| Crystal | Symmetry | Functional | Result |
|---|---|---|---|
| ZnSn3Sb4 | R3m | r²SCAN+rVV10 | number of 3d electrons per zinc atom in filled states 10; centroid of the occupied Zn 3d PDOS (E_F = 0) -7.31 eV; number of 5s electrons per tin atom in filled states 1.5; centroid of the occupied Sn 5s PDOS (E_F = 0) -7.55 eV; number of 5p electrons per tin atom in filled states 2.4; centroid of the occupied Sn 5p PDOS (E_F = 0) -3.45 eV |
| Na2PbSnCl6 | R3 | HSE06 hybrid DFT | effective mass of electrons 0.93 mₑ |